formula; symmetry; method; remark; ΔH_mix relative to Na2LiSb (P63/mmc) and Ag2LiSb (P63/mmc) [meV atom⁻¹]
hexagonal AgLiNaSb; P6_3mc; vdW-DF-cx; doubtful: the cell and its end members may not have kept one structure; -9.308